Calculated properties

## β-Si3N4 (P6_3/m), (B_Si + B_Si) complex
HSE06 hybrid DFT results
remark: the host may rearrange around B_Si–B_Si(+1); the host may rearrange around B_Si–B_Si(0)
E(+/0) - E_VBM: 0.52 eV
E_CBM - E(+/0): 5.25 eV

## Hf2AlC (R-3m)
PET-OMAD-S (machine-learned potential) results
lowest ω_opt(Γ) (< 0 if imaginary): 128.9 cm^-1

## Y3Cu2Si3 (Cmcm)
r2SCAN meta-GGA results
real part of the dielectric constant at a wavelength of 633 nm: 1.9
absorptive part ε_2 of the complex permittivity for 633 nm light: 16

## ordered Mg0.5Cd0.5O (R3m), Li_Cd
HSE06 hybrid DFT results
remark: further charges may be stable
E(+/0) - E_VBM: 0.38 eV
E_CBM - E(+/0): 1.79 eV
E(0/-) - E_VBM: 0.61 eV
E_CBM - E(0/-): 1.56 eV

## Na3As (P6_3cm)
r²SCAN+rVV10 results
D_calc: 2.45 g/cm³
ΔE vs. competing phases: -240 meV per atom
cohesive energy of the solid: 2.16 eV per atom
experiment: Na3As (P63/mmc): density = 2.37 g/cm³ (X-ray density)

## Fr3UF7 (Cm)
r²SCAN+U results
theoretical min. direct gap: 2.10 eV
theoretical band gap with SOC: 1.81 eV

## CeMnSi2 (010) surface (Cmcm), terminated by Si over Ce
r2SCAN meta-GGA results
local moment on the cerium atoms nearest the surface: 0.70 μ_B
local moment on the manganese atoms nearest the surface: 3.48 μ_B

## SrNiGa6 (P4/mmm)
r2SCAN meta-GGA results
principal component of the electric field gradient at the strontium site: 2.77 ×10²¹ V/m²
electric field gradient asymmetry η at the strontium nucleus: 0.00
modulus of the strontium nuclear quadrupole coupling e²Qq/h: 20.5 MHz
highest nuclear quadrupole resonance frequency of strontium: 3.41 MHz
principal component of the electric field gradient at the nickel site: -1.44 ×10²¹ V/m²
electric field gradient asymmetry η at the nickel nucleus: 0.00

## SrSeO3 (P21/m)
HSE06 hybrid DFT results
theoretical min. direct gap: 5.15 eV
theoretical band gap with SOC: 5.15 eV

## ZrAl7 (Fm-3m)
PET-MAD-S 1.6 (machine-learned potential) results
Voigt–Reuss–Hill shear modulus: 47.23 GPa
Hill Young's modulus E_H: 119.1 GPa
elastic constant C11: 126.2 GPa
elastic constant C12: 61.48 GPa
elastic constant C44: 60.87 GPa
Poisson's ratio from the Hill-averaged bulk and shear moduli: 0.261

## cubic YIr2 (100) deposited on hexagonal Mg (10-10), fit 3
r²SCAN+rVV10 results
work per unit area to separate the interface into two free surfaces: 2.99 J/m²
closest atomic contact across the interface: 2.64 Å
contact potential: 1.19 eV

## KBa2LaS4 (P2/m)
r²SCAN+rVV10 results
electron effective mass for density of states calculations: 0.71 mₑ
effective density of states in the conduction band at 300 K: 1.5e+19 cm^-3
energy offset of the second conduction band from the first: 1.53 eV
hole effective mass: 1.4 mₑ
hole DOS effective mass: 1.5 mₑ
effective valence band density of states (300 K): 4.8e+19 cm^-3

## SrMg3Al8 (P3m1)
r2SCAN meta-GGA results
energy width ΔE of the hyperbolic window: 0.00 eV
mean interband ε″ (800–2500 nm): 84

## HoCrTeO6 (P-31c)
HSE06 hybrid DFT results
remark: 4f moments left out
magnitude of the largest Cr magnetic moment within atomic spheres: 2.45 μ_B

## Y3RhPt2AlSn2 (Amm2)
r2SCAN meta-GGA results
DOS(E_F) (with SOC): 0.50 per eV per atom

## La2RuZnC (P4/mmm)
r2SCAN meta-GGA results
electronic density of states at the Fermi level N(E_F): 0.45 per eV per atom

## La3Hf (I4/mmm)
r2SCAN meta-GGA results
closest La–Hf contact distance: 3.53 Å
shortest La–La bond length: 3.53 Å

## alpha-Al2O3 (R-3c), S_O
DD-RSH-CAM results
remark: further charges may be stable
E(4+/2+) - E_VBM: 2.70 eV
E_CBM - E(4+/2+): 7.35 eV
E(2+/0) - E_VBM: 3.16 eV
E_CBM - E(2+/0): 6.89 eV

## Ti3Se2 (I4/mmm)
r²SCAN+rVV10 results
wavelength at the reflectance minimum: 470 nm
dip reflectivity R_dip: 36 %

## La3Mg4Sn4 (Immm), non-spin-polarized
r2SCAN meta-GGA results
bulk modulus B: 51 GPa

## Fe2Si (P-3m1), Va_Fe×, Wyckoff position 1b (0, 0, 0.5), in the Fe-rich limit
r2SCAN meta-GGA results
defect formation energy: 0.86 eV

## CsKMgCl4 (Pnma)
DD-r²SCANH with spin-orbit coupling results
difference between the lowest direct and fundamental band gaps (E_dir − E_g) in DD-r2SCANH: 0.02 eV

## β-B2O3 (Cmc21), interstitial O
r²SCAN with HSE06 band edges results
number of singly occupied orbitals in the +2 charge state: 0.00
number of singly occupied orbitals in the +1 charge state: 1
number of singly occupied orbitals in the 0 charge state: 0.00
number of singly occupied orbitals in the -2 charge state: 0.00

## Sc3CoC4 (100) surface (Immm)
r2SCAN meta-GGA results
γ_surf: 2.26 J/m²

## Ba2Mn2P3H (Cmcm)
r2SCAN meta-GGA results
max. atomic moment: 3.96 μ_B
spontaneous magnetization: 0.00 T
energy advantage of parallel spin alignment over the best alternative arrangement: -296 meV per magnetic atom

## Pt2PdNi3 (P3m1)
r2SCAN meta-GGA results
cell volume per atom: 13.3 A^3/atom

## cubic TiN (100) deposited on rock-salt HoS (100)
r²SCAN+rVV10 results
work per unit area to separate the interface into two free surfaces: 0.995 J/m²
closest atomic contact across the interface: 2.53 Å
contact potential: 0.531 eV

## Tl2CdCl4 (Pbam)
r²SCAN+rVV10 results
rigidity modulus: 10.4 GPa
Young's modulus: 27.1 GPa
Poisson's ratio: 0.30
D_calc: 5.61 g/cm³
B: 22.2 GPa
universal elastic anisotropy index: 0.24

## ZnSe (P6_3mc)
r2SCAN meta-GGA results
electron Fröhlich coupling constant: 0.378
polaron binding energy E_pol (electron): 12 meV
polaronic electron mass: 0.13 mₑ
hole polaron coupling constant (Froehlich alpha): 0.872
E_b (hole polaron): 27 meV
polaron mass for holes: 0.99 mₑ

## Hf2Ti4Al3C3 (C2/c)
r2SCAN meta-GGA results
electronic density of states at the Fermi level N(E_F): 0.35 per eV per atom

## Sc2NiRu5B2 (P4/mbm)
r2SCAN meta-GGA results
real part of the dielectric constant at a wavelength of 633 nm: -12
absorptive part ε_2 of the complex permittivity for 633 nm light: 20

## CSe2 (Cmce)
optB86b-vdW results
total magnetic moment per atom: 0.00 Bohr magnetons per atom